With DFT-r2SCAN, we obtain for CuCd2AlTe4 (space group I-42m) a unit cell volume of 495.5 Å³ and a number of atoms in the cell of 16.
With DFT-PBEsol, we obtain for Hg5PbS4Se2 (space group P3m1) a conventional cell volume of 335.6 Å³ and a number of atoms in the cell of 12.
With r²SCAN+rVV10, we obtain for zinc blende lead monotelluride a unit-cell volume (Z = 4) of 379.5 Å³.
With DFT-r2SCAN, we obtain for calcium pyrovanadate (space group P-1) a cell volume V (22 atoms) of 289.1 Å³ and a volume per atom of 13.14 Å³.
With r²SCAN+U, we obtain for CrNaGe2O6 pyroxene a cell volume V of 457.2 Å³ and a number of formula units Z of 4.
Calculations on intermetallic PdGa (space group Pm-3m) with DFT-r2SCAN yield a cell volume of 29.15 Å³, a number of formula units Z of 1 and a volume per atom of 14.57 Å³.
With DFT-PBEsol, we obtain for ZnSrNF (space group P4/nmm) a volume of the unit cell (8 atoms) of 111.4 Å³ and a volume per atom of 13.93 Å³.
Calculations on zinc silicon nitride (space group P3m1) with DFT-PBEsol yield a unit cell volume (Z = 1) of 41.80 Å³.
Calculations on WMo2Re (space group P4/mmm) with PET-OMAD-S (machine-learned potential) yield a volume of the unit cell (4 atoms) of 60.99 Å³ and a volume per atom of 15.25 Å³.
With DFT-PBEsol, we obtain for NiAs-type SnIr (space group P6_3/mmc) a unit cell volume of 76.82 Å³ and a number of formula units Z of 2.
Calculations on intermetallic MgMnCuPt (space group F-43m) with DFT (LDA) (remark: not the ground state) yield a volume of the unit cell of 219.0 Å³ and a number of atoms in the cell of 16.
With rSCAN, we obtain for AgRaSCl (space group P4/nmm) a unit cell volume (8 atoms) of 213.6 Å³.
With DFT-r2SCAN, we obtain for intermetallic Ba4PdAg2 (space group C2/m) a conventional cell volume (Z = 2) of 566.7 Å³ and a volume per atom of 40.48 Å³.
With HSEsol, we obtain for Mg8Cu3SbO12 (space group P-31m) a conventional cell volume (24 atoms) of 281.5 Å³.
Calculations on PaOs2Si2 (space group I4/mmm) with DFT-PBEsol yield a volume of the unit cell (10 atoms) of 163.5 Å³.
Calculations on RbCoO2 (rubidium cobalt oxide) (space group Pca2_1) with r²SCAN+U yield a cell volume V of 268.2 Å³ and a number of atoms in the cell of 16.
With DFT-r2SCAN, we obtain for BaHfP2 (barium hafnium phosphide) (space group P4/nmm) a conventional cell volume (Z = 2) of 225.6 Å³.
With DFT-r2SCAN, we obtain for gallium monophosphide a volume of the conventional unit cell of 162.3 Å³ and a number of atoms in the cell of 8.
Calculations on beta-GaO(OH) (space group Pmn21) with optB86b-vdW yield a conventional cell volume (8 atoms) of 64.40 Å³.
With r²SCAN+rVV10, we obtain for C30H24F8N4O8 (space group P-1) a unit cell volume of 694.9 Å³ and a number of formula units Z of 1.
Calculations on intermetallic HfTiAl (space group P6_3/mmc) with DFT (LDA) yield a cell volume (Z = 2) of 104.0 Å³ and a volume per atom of 17.33 Å³.
With DFT-PBEsol, we obtain for MoNiSi2 (molybdenum nickel silicide) (space group P4/nmm) a volume of the conventional unit cell of 102.4 Å³ and a number of formula units Z of 2.
With LAK, we obtain for Ba2HfTiO6 (barium hafnium titanium oxide) (space group Fm-3m) a unit cell volume (40 atoms) of 557.1 Å³ and a volume per atom of 13.93 Å³.
With r²SCAN+rVV10, we obtain for Ba2As (space group I4/mmm) a unit-cell volume (12 atoms) of 444.7 Å³ and a volume per atom of 37.06 Å³.
With PBE+D4, we obtain for MgZn2-type CdCu2 a unit-cell volume of 173.9 Å³ and a number of formula units Z of 4.
Calculations on Pd5As3 (palladium arsenide) (space group Pnma) with r²SCAN+rVV10 yield a volume of the conventional unit cell (32 atoms) of 512.0 Å³.
Calculations on Sc2In3AlN6 (scandium indium aluminum nitride) (space group Pm) with SevenNet-l3i5 (machine-learned potential) yield a unit cell volume of 142.7 Å³ and a number of formula units Z of 1.
Calculations on intermetallic MnTl2Bi2 (space group Ibam) with DFT-r2SCAN yield a cell volume V (20 atoms) of 593.4 Å³.
With DFT-r2SCAN, we obtain for Zr6ZnSb2 (zirconium zinc antimonide) (space group P-62m) a cell volume (9 atoms) of 197.6 Å³.
Calculations on ScInN2 (space group Cmmm) with DFT-PBEsol yield a volume of the unit cell of 286.3 Å³ and a number of formula units Z of 6.
Calculations on K2Ge4O7 (space group P-3m1) with DFT-r2SCAN yield a unit cell volume (Z = 1) of 210.6 Å³ and a volume per atom of 16.20 Å³.
With DFT-HSE06, we obtain for NaCuHgHfO4 (space group P2/m) a cell volume (8 atoms) of 118.6 Å³.